| Crystal | Symmetry | Method | Constant-volume heat capacity at 50 K [J/(mol K)] | Constant-volume heat capacity at 100 K [J/(mol K)] | Constant-volume heat capacity at 200 K [J/(mol K)] | Constant-volume heat capacity at 298 K [J/(mol K)] | Constant-volume heat capacity at 600 K [J/(mol K)] | Constant-volume heat capacity at 1000 K [J/(mol K)] |
|---|---|---|---|---|---|---|---|---|
| GaSnMoO6 | P42nm | r²SCAN+U | 16.2 | 57.6 | 126.0 | 164.7 | 206.1 | 217.8 |